Simulation summary

crystal & symmetry & case & functional & remark & result & experimental value \\
\hline
Lu2CdSe4 & Fd-3m & - & r²SCAN+rVV10 & - & electric field gradient V$_{zz}$ at Lu 0.57 ×10²¹ V/m²; η of the EFG at Lu 0.00; Lu quadrupolar coupling constant C$_Q$ (absolute value) 48.5 MHz; highest-frequency Lu NQR line 10.4 MHz; electric field gradient V$_{zz}$ at Cd 0.00 ×10²¹ V/m²; electric field gradient V$_{zz}$ at Se 11.9 ×10²¹ V/m² & - \\
aluminum antimonate & P2$_1$/c & - & r²SCAN & - & lowest zone-centre optic mode frequency (negative when imaginary) 154.4 cm^-1; direction-averaged optical dielectric constant 3.666; directionally averaged long-wavelength refractive index 1.915 & - \\
Zr$_2$InN & P6$_3$/mmc & dilute Al impurity & r²SCAN & it replaces In; with a chemical potential of -0.57 eV for the replaced atom & heat of solution ΔH$_{sol}$ from the pure element -0.41 eV & - \\
In$_2$Sc$_3$P$_2$N$_3$ & C2/m & - & PET-OMAD-S (machine-learned potential) & - & volume per atom 15.4 Å³/atom & - \\
lithium orthoantimonate & P2/c & - & r²SCAN & - & lattice thermal conductivity κ$_a$ at room temperature from r2SCAN BTE calculations 3.96 W/mK; κ$_{ph}$(300 K) parallel to b from the Peierls–Boltzmann equation at the r²SCAN level 4.21 W/mK; κ$_L$,c(300 K) from DFT (r2SCAN) + phonon BTE 5.31 W/mK; Λ$_{50}$ at room temperature (phonon BTE, r2SCAN) 37.3 nm; average lattice thermal conductivity κ$_L$ at room temperature without isotope scattering (Boltzmann transport equation, r2SCAN) 4.47 W/mK; Γ$_{4ph}$/Γ$_{total}$ of heat-carrying phonons at room temperature (r2SCAN, BTE) 10.0 % & - \\
magnesium niobate & P4$_2$/mnm & - & r²SCAN & - & crystal density 4.95 g/cc; E$_{hull}$ (compound itself excluded from the hull) 36 meV per atom; cohesive energy (E$_{coh}$) 6.47 eV atom⁻¹ & MgNb2O6 (columbite, Pbcn): density 5.04 g/cm³ \\
TaI$_2$Cl$_2$ & Immm & hydrogen interstitial & r²SCAN+rVV10 with HSE06 band edges & further charges may be stable & transition level ε(0/+1) measured from the VBM 1.14 eV; transition level ε(0/+1) measured down from the CBM 0.86 eV & - \\
CaZn$_2$Ge$_2$ & P4/nmm & - & r²SCAN & - & per-atom electron population of the occupied Zn(3d) states 10; centre of gravity of the occupied Zn 3d states with respect to the Fermi energy -8.01 eV; per-atom electron population of the occupied Ge(4s) states 1.7; centre of gravity of the occupied Ge 4s states with respect to the Fermi energy -8.84 eV; per-atom electron population of the occupied Ge(4p) states 3.8; centre of gravity of the occupied Ge 4p states with respect to the Fermi energy -3.24 eV & - \\
Pd$_2$CuAg$_5$ & Pbam & - & r²SCAN & - & plasma frequency ω$_p$ 6.82 eV; rms Fermi velocity ⟨v_F²⟩^(1/2) 9.66 ×10⁵ m/s; λ × ρ$_0$ 10.9 ×10⁻¹⁶ Ω m²; ħω_p,min 6.76 eV; maximum plasma energy ħω_p 6.91 eV; ρλ product along the best axis 10.7 ×10⁻¹⁶ Ω m² & - \\
Cs$_5$Au$_2$O & Cmcm & - & r²SCAN & - & minimum cesium–oxygen bond distance d$_{min}$ 2.76 angstrom; minimum cesium–gold bond distance d$_{min}$ 3.52 angstrom & - \\
BaLaRu2Ge2 & P4mm & - & r²SCAN & - & electric field gradient V$_{zz}$ at Ba -7.87 ×10²¹ V/m²; η of the EFG at Ba 0.00; Ba quadrupolar coupling constant C$_Q$ (absolute value) 44.9 MHz; highest-frequency Ba NQR line 22.5 MHz; electric field gradient V$_{zz}$ at La 4.20 ×10²¹ V/m²; η of the EFG at La 0.00 & - \\
interface between Pb(111) and zircon-structured ZrSiO$_4$(101) & - & - & r²SCAN+rVV10 & this method failed a lab check: a work of adhesion's change between two substrates & reversible work per unit area to separate the interface into two free surfaces 0.640 J/m^2; work of adhesion (lesser of the work of separation and twice the metal surface energy) 0.636 J/m^2; wetting angle 68.5 deg & - \\